Simulation summary

Nb₁₁W₅ (Pm-3m) was studied in r2SCAN, where its cell volume V equals 275.5 Å³, its number of formula units Z equals 1 and its volume per atom equals 17.22 Å³. Within BLYP, rhombohedral F₃Ni (R-3c) is found to have a cell volume V (hexagonal axes) of 275.4 Å³ and a number of atoms in the cell of 24. Ba24CrTe15O72 (P3m1) was studied in r2SCAN, where its cell volume V (112 atoms) equals 1704 Å³. Within BEEF-vdW, CdZn3TeSe3 (Pm) is found to have a cell volume V of 216.5 Å³ and a number of atoms in the cell of 8. MgRhF6 (R-3) was studied in r2SCAN, where its cell volume V (hexagonal axes) equals 292.9 Å³, its number of atoms in the cell equals 24 and its volume per atom equals 12.20 Å³. Mg₄PdTl (I422) was studied in LDA, where its cell volume V equals 243.8 Å³, its number of formula units Z equals 2 and its volume per atom equals 20.31 Å³. Ge₂N₄Si (Cc) was studied in PET-OMat-S (machine-learned potential), where its cell volume V (Z = 4) equals 307.7 Å³ and its volume per atom equals 10.99 Å³. CMn₇ (I4/mmm) was studied in r2SCAN, where its cell volume V (Z = 2) equals 210.6 Å³ and its volume per atom equals 13.16 Å³. HfN₂Zr (P4/mmm) was studied in r2SCAN, where its cell volume V equals 47.27 Å³ and its number of formula units Z equals 1. NaTlFeSc2S5 (P3m1) was studied in r2SCAN, where its cell volume V equals 212.4 Å³, its number of formula units Z equals 1 and its volume per atom equals 21.24 Å³. CdPb₄Te₅ (I4/mmm) was studied in LDA, where its cell volume V equals 625.2 Å³ and its number of atoms in the cell equals 20. MnS (Cmc21) was studied in PET-OMat-S (machine-learned potential) (remark: doubtful), where its cell volume V equals 180.7 Å³ and its number of atoms in the cell equals 8.